Computed values

compound	symmetry	case	theory	remark	result
TaMo₂B₂	P4/mbm	(201) face, B-terminated, with Mo beneath	r²SCAN	-	outward relaxation of surface B atoms relative to the slab center -0.14 angstrom
TaPt3	Pm-3m	no spin	r²SCAN	-	theoretical density 20.32 g cm⁻³; atomization energy per atom 6.82 eV/atom; N(E_F) 1.305 per eV per atom
Tl₃Pm₂YSe₆	C2/m	-	r2SCAN+rVV10	-	Tl 6s orbital occupancy per atom 1.9; occupied Tl 6s band centre relative to the VBM -4.90 eV; Tl 6p orbital occupancy per atom 0.9; Pm 5d orbital occupancy per atom 1.8; Y 4d orbital occupancy per atom 1.8; Se 4p orbital occupancy per atom 4.6
Ca₂H₂BrI	P4mm	on the lattice of Sr2H2BrI	HSEsol	-	calculated direct band gap 4.404 eV
NiH₂I₂	C2/m	-	r2SCAN+U+rVV10	-	magnitude of m_s(Ni) with SOC 1.52 Bohr magnetons
BiPO₄ (bismuth phosphate)	P2₁/m	mobile electrons	HSE06+SOC	-	S (600 K, doping 1e+18 cm⁻³) -755 μV K⁻¹; S (600 K, doping 1e+19 cm⁻³) -557 μV K⁻¹; S (600 K, doping 1e+20 cm⁻³) -360 μV K⁻¹; S (600 K, doping 1e+21 cm⁻³) -172 μV K⁻¹
Ba₂UPuS₆	P2₁/c	-	HSE06	-	calculated E_g^dir 1.80 eV
Ag2TeO4	Fddd	-	HSE06	-	calculated E_g^dir 1.12 eV; calculated fundamental gap including spin–orbit effects 1.07 eV; calculated minimum direct band gap with spin-orbit coupling 1.10 eV
ThOTe	P4/nmm	-	r2SCAN+D4	-	formation energy from the elements -2.93 eV/atom
Sr₂La₂Ag₂SeS₅	Cm	-	r²SCAN	-	hole effective mass (harmonic mean over directions) 0.562 m0; highest phonon frequency at q = 0 for the cell used in the calculation 289.8 1/cm; mixing energy relative to SrLaAgSe₃ and SrLaAgS₃ in the C2/m structure 10.49 meV per atom
KCaI3	Cmcm	-	r2SCAN+rVV10	-	V/N 39.3 Å³ per atom
tetragonal Nb₄O₅(201)/tetragonal MgF₂(110) stack	-	-	r2SCAN+rVV10	-	shortest interatomic distance across the interface 1.96 angstrom
Y₂Ir₅ZnB₂	P4/mbm	-	r²SCAN	-	shear elastic modulus 77.0 GPa; Young's modulus of elasticity 206 GPa; Poisson's ratio σ 0.34; theoretical density 14.2 g cm⁻³; B 209 GPa; universal anisotropy 0.93
Zr2Fe3Rh	P63/mmc	-	r²SCAN	-	electronic DOS in a window of about ±0.4 eV centered on the Fermi energy 1.010 states/eV per atom; largest local spin magnetic moment μ_spin 2.743 Bohr magnetons
antiperovskite Sr₃GeO	Pnma	-	MN12-SX	doubtful: the k-mesh, or the interpolation on it, may be too coarse	onset of the high-absorption region (α ≥ 10/μm) 1.112 eV; reflectance (589 nm) 36.23 %; real refractive index (589 nm) 3.701; k at 589 nm 1.055
AcCrMoO6	P312	-	r2SCAN+U	-	average net Bader charge per Cr atom 1.89 e; average net Bader charge per Ac atom 2.43 e; average net Bader charge per Mo atom 2.92 e; average net Bader charge per O atom -1.21 e
P4/nmm PbBrF(001) on Fd-3m Ge(110), fit 2	-	-	r2SCAN+rVV10	-	work of interfacial separation 0.129 J/m²; shortest interatomic distance across the interface 3.51 angstrom; interface dipole -0.220 eV
Rb2MgTe2	Ibam	-	r2SCAN+rVV10 shifted to the HSE06 gap	-	n(0) 2.05; clamped-ion dielectric permittivity ε(∞) 4.21; real refractive index (589 nm) 2.17; optical birefringence (λ → ∞) 0.039; optical birefringence at 589 nm 0.048; Abbe number V_d 12
SrIrPtGa2	P4/nmm	-	r²SCAN	-	interband part of Im ε(ω) at a photon energy of 0.5 eV 49; interband part of Im ε(ω) at a photon energy of 0.75 eV 38; interband part of Im ε(ω) at a photon energy of 1 eV 23; interband part of Im ε(ω) at a photon energy of 1.25 eV 20; interband part of Im ε(ω) at a photon energy of 1.5 eV 27; interband part of Im ε(ω) at a photon energy of 2 eV 23
Fm-3m BaSe(100) on P21/c ZrO2(11-1)	-	-	r2SCAN+rVV10	-	work of interfacial separation 0.629 J/m²; shortest interatomic distance across the interface 2.64 angstrom; interface dipole -0.728 eV
La2ZrTiSi2	P-4m2	-	rSCAN	doubtful: it includes the strain energy of another functional's geometry	formation energy from the elements -0.63 eV/atom
Ag₃OsI₂F₆	C2/m	-	r²SCAN	-	Néel temperature 3.4 K; mean-field estimate of the ordering temperature 5.2 K; Weiss temperature -6.2 K; magnon band width 0.98 meV; maximum magnon velocity v_max 0.66 km s⁻¹; smallest spin wave velocity 0.33 km s⁻¹
LaAsS	Pnma	-	HSE06+SOC	-	S_a (undoped, 300 K) 63 μV K⁻¹; S_a (undoped, 600 K) 29 μV K⁻¹; S_a (undoped, 900 K) -60 μV K⁻¹; intrinsic b-axis thermopower at 300 K -44 μV K⁻¹; intrinsic b-axis thermopower at 600 K -51 μV K⁻¹; intrinsic b-axis thermopower at 900 K -50 μV K⁻¹
wurtzstannite copper zinc germanium sulfide	-	Ge antisite on the Zn site, in the growth that favours it most	r2SCAN with HSE06 band edges	further charges may be stable	E_form (E_F at midgap) 1.01 eV
Zn₅TeSe₄	R3m	-	GW (G₀W₀@r2SCAN)	-	calculated E_g^dir 1.74 eV; QP weight at the VBM 0.79; quasiparticle residue at the bottom of the conduction band 0.81; calculated fundamental gap including spin–orbit effects 1.48 eV; calculated minimum direct band gap with spin-orbit coupling 1.48 eV
Y₅P₄Se	C2/m	-	r²SCAN	-	intraband plasma frequency 3.54 eV; root-mean-square Fermi velocity 7.86 ×10⁵ m/s; product of resistivity and mean free path 31.5 ×10⁻¹⁶ Ω m²; plasma frequency along the direction where it is lowest 3.27 eV; maximum Drude plasma frequency 3.78 eV; electrical resistivity times electron mean free path (ρ·λ) for transport along the best axis 28.3 ×10⁻¹⁶ Ω m²
Mg₆Bi₂AsN	Fm-3m	mobile electrons	r2SCAN+SOC	The undoped crystal's own electrons and holes change the coefficient by 10 μV/K or more up to 10¹⁸ per cm³ at 900 K, and the second set's often at heavier doping and lower temperature too. Those values hang on the gap, and on giving electrons and holes the same relaxation time. r2SCAN usually makes a gap too narrow. HSE06 gives these bands a gap of 0.39 eV	S (900 K, doping 1e+18 cm⁻³) -206 μV K⁻¹; S (900 K, doping 1e+19 cm⁻³) -248 μV K⁻¹; S (900 K, doping 1e+20 cm⁻³) -190 μV K⁻¹
La6Co13Bi	I4/mcm	-	r²SCAN	-	theoretical density 7.84 g cm⁻³
LiLa4CoO8	Cmmm	-	r2SCAN+U	-	shear elastic modulus 80.2 GPa; Young's modulus of elasticity 203 GPa; Poisson's ratio σ 0.27; theoretical density 6.82 g cm⁻³; B 143 GPa; universal anisotropy 0.11
Ti₅Co₄Cu	P4/mmm	-	r²SCAN	-	magnetic moment per atom 0.26 Bohr magnetons per atom
K₄Pu₃ZrO₁₂	Im-3m	-	r²SCAN	-	formation energy from the elements -2.80 eV/atom
Mn₁₄FeGa	Amm2	-	SevenNet-0 (machine-learned potential)	-	V/N 11.0 Å³ per atom